First-principles data

DFT (r2SCAN) run on monoclinic Lu5Ir2 in C2/c finished: energy above hull = 0.0 meV/atom, cohesive energy = 5.88 eV/atom, states at Fermi level = 0.74 per eV per atom, unenhanced Sommerfeld coefficient = 12.25 mJ/(mol K²), density = 12.38 g/cm³, formation energy with spin-orbit coupling = -0.749 eV/atom
DFT (r2SCAN) run on Y5CoIn2 in Pbam finished: energy above hull = 53 meV/atom, cohesive energy = 4.14 eV/atom, states at Fermi level = 0.52 per eV per atom, unenhanced Sommerfeld coefficient = 9.84 mJ/(mol K²), density = 5.71 g/cm³
PBEsol+DMFT run on trigonal HfNbSnC in P-3m1 finished: electronic heat capacity coefficient γ = 2.664 mJ/(mol K²)
DFT (r2SCAN) run on Fe3CoAs4 in Pm finished: energy above hull = 61 meV/atom, cohesive energy = 3.89 eV/atom, states at Fermi level = 0.34 per eV per atom, unenhanced Sommerfeld coefficient = 6.48 mJ/(mol K²), density = 7.87 g/cm³